DFT results

According to r2SCAN, trigonal MgCdS2 (magnesium cadmium sulfide) in No. 156 has a total (electronic + ionic) dielectric constant of 7.5.
At the r2SCAN+rVV10 level, a Li dopant on a Ti site in monoclinic TiS3 (titanium sulfide) in No. 11 (on 1 of 8 sublattice sites) shows an average of the 8 shortest interatomic distances from the doping site of 2.700 Å and a relative change in volume per atom of 2.065 %.
According to PBEsol, a W dopant on a Ta site in monoclinic BaTa2O6 (barium tantalum oxide) in No. 12 (on 1 of 12 sublattice sites) (remark: doubtful: two programs disagree under PBEsol) has a maximum site-projected spin moment of 0.377 μ_B.
At the r2SCAN level, the (001) surface of LaIrGe in I41md (ending in half a plane of La over Ir) shows a WF of 2.69 eV.
At the r2SCAN+rVV10 level, hexagonal Ba2RhAuAs2 (barium rhodium gold arsenide) in No. 187 shows an electronic density of states N(E_F) with SO coupling of 0.48 per eV per atom.
At the r2SCAN+rVV10 level, rhombohedral SnGe6Te8 in No. 148 shows a nearest-neighbour bond length d(Ge–Te) of 2.71 Å and a nearest-neighbour bond length d(Sn–Te) of 2.96 Å.
At the r2SCAN level, Ag2RhHfO5 in P21 (remark: the magnetic order is undecided) shows a net spin moment of 0.03 μ_B/atom.
At the r2SCAN level, monoclinic HoIrF7 (holmium iridium fluoride) in No. 4 (remark: 4f levels left out) shows a computed electronic band gap of 0.57 eV.
At the r2SCAN level, tetragonal Sc-Ir-Pt compound Sc2IrPt in No. 123 shows a 11 component of the elastic stiffness tensor in Voigt notation of 258 GPa, a 12 component of the elastic stiffness tensor in Voigt notation of 110 GPa, a 13 component of the elastic stiffness tensor in Voigt notation of 129 GPa, a 33 component of the elastic stiffness tensor in Voigt notation of 234 GPa, a 44 component of the elastic stiffness tensor in Voigt notation of 68.2 GPa and a 66 component of the elastic stiffness tensor in Voigt notation of 10.9 GPa.
According to r2SCAN+SOC, β-MoGe2 in I4/mmm (remark: The undoped crystal's own electrons and holes change the coefficient by 10 μV/K or more up to 10²⁰ per cm³ at 300 K, up to 10²¹ at 600 K and up to 10²¹ at 900 K, and the second set's often at heavier doping and lower temperature too. Those values, of which some even have their sign reversed, hang on the overlap, and on giving electrons and holes the same relaxation time. HSE06 gives these bands no gap) has a thermopower S (undoped, T = 300 K) of -13 uV/K, a thermopower S (undoped, T = 600 K) of -26 uV/K and a thermopower S (undoped, T = 900 K) of -32 uV/K.
At the r2SCAN level, tetragonal CaAg2P4O12 in No. 125 (at T = 300 K) shows a lattice component of thermal conductivity (κ_l) of 1.7 W/mK, an isotope-pure lattice thermal conductivity (LTC) of 1.7 W/mK, a phonon thermal conductivity κ_ph in grains of size 100 nm of 1.5 W/mK, a thermal diffusivity α (lattice only) of 0.77 mm²/s, a C_V of 2.18 MJ/(m³ K) and a mode-heat-capacity-weighted average anharmonic linewidth as a percentage of frequency of 2.8.
At the r2SCAN with HSE06 band edges level, N vacancy in Sr2(CN2)Cl2 in C2/m shows a number of unpaired spins in charge state +1 of 0.00, a number of unpaired spins in charge state 0 of 1, a number of unpaired spins in charge state -1 of 2 and a number of unpaired spins in charge state -2 of 1.